Simulation summary

Calculations on TlFe7N2 [P4/mmm, no. 123] with SCAN (remark: doubtful) yield a conventional cell volume of 118.7 Å³, a number of formula units Z of 1 and a volume per atom of 11.87 Å³.
With PET-MAD-S 1.6+D3(BJ) (machine-learned potential), we obtain for MoWSe4 [P-6m2, no. 187] a conventional cell volume of 124.6 Å³, a number of formula units Z of 1 and a volume per atom of 20.76 Å³.
With GGA-PBEsol, we obtain for KO3Cl phase II [R3m] a conventional cell volume (hexagonal axes) of 247.6 Å³ and a number of atoms in the cell of 15.
Calculations on MoTaS2Se2 [P-6m2, no. 187] with rev-vdW-DF2 yield a conventional cell volume (Z = 1) of 120.0 Å³.
Calculations on BaBiO5N [Cm, no. 8] with r²SCAN yield a conventional cell volume (32 atoms) of 533.1 Å³ and a volume per atom of 16.66 Å³.
With optB86b-vdW, we obtain for BCl3 [P63/m, no. 176] a conventional cell volume of 201.1 Å³, a number of formula units Z of 2 and a volume per atom of 25.14 Å³.
With r²SCAN+rVV10, we obtain for AuCu7 [P4/mmm, no. 123] a conventional cell volume (Z = 1) of 96.72 Å³ and a volume per atom of 12.09 Å³.
With MACE-MPA-0 (machine-learned potential), we obtain for MgAgSc2 [Cmcm, no. 63] a conventional cell volume (Z = 4) of 344.8 Å³.
Calculations on ScCrC2 [P63/mmc] with r²SCAN+rVV10 yield a conventional cell volume of 82.56 Å³ and a number of formula units Z of 2.
Calculations on PtZnMgO4 [Imma, no. 74] with r²SCAN yield a conventional cell volume of 307.4 Å³ and a number of formula units Z of 4.
Calculations on ZnCd2S2Te [Cm, no. 8] with PET-OMat-S (machine-learned potential) yield a conventional cell volume of 323.8 Å³ and a number of atoms in the cell of 12.
Calculations on BaFe2O3(OH)2·9H2O [P-1, no. 2] with r²SCAN+U+rVV10 yield a conventional cell volume of 649.0 Å³ and a number of formula units Z of 2.
With GGA-PBEsol, we obtain for α-MgH2 a conventional cell volume of 60.02 Å³, a number of atoms in the cell of 6 and a volume per atom of 10.00 Å³.
Calculations on NaSrO2H [P4/nmm, no. 129] with r²SCAN+rVV10 yield a conventional cell volume (10 atoms) of 138.4 Å³ and a volume per atom of 13.84 Å³.
With r²SCAN, we obtain for Mo6ScS8 [P1, no. 1] a conventional cell volume (Z = 1) of 277.7 Å³.
With r²SCAN+D3(BJ), we obtain for Sr2SnO4 [Fddd] a conventional cell volume (Z = 8) of 977.3 Å³.
With r²SCAN, we obtain for Sc4TiO8 [Amm2] a conventional cell volume of 670.3 Å³, a number of formula units Z of 4 and a volume per atom of 12.89 Å³.
Calculations on GeSiO4 [Pmn21] with GGA-PBE yield a conventional cell volume of 107.3 Å³ and a number of formula units Z of 2.
With r²SCAN+rVV10, we obtain for Sn2In2BaSb2 [R-3m, no. 166] a conventional cell volume (hexagonal axes) of 740.2 Å³, a number of formula units Z of 3 and a volume per atom of 35.25 Å³.
Calculations on Zn4Hg2SSe5 [Cm, no. 8] with Stillinger-Weber (force field) yield a conventional cell volume (24 atoms) of 575.9 Å³ and a volume per atom of 23.99 Å³.
Calculations on Y3Ca [P4/mmm, no. 123] with GGA-PBEsol yield a conventional cell volume (4 atoms) of 131.3 Å³.
Calculations on MnZn2K2Te4 [C2/m, no. 12] with r²SCAN+rVV10 yield a conventional cell volume (Z = 2) of 537.3 Å³.
Calculations on Zn4Rh5Hf [P4/mmm, no. 123] with r²SCAN yield a conventional cell volume (10 atoms) of 141.1 Å³ and a volume per atom of 14.11 Å³.
With GGA-PBEsol, we obtain for rock-salt NbC a conventional cell volume of 88.01 Å³ and a number of formula units Z of 4.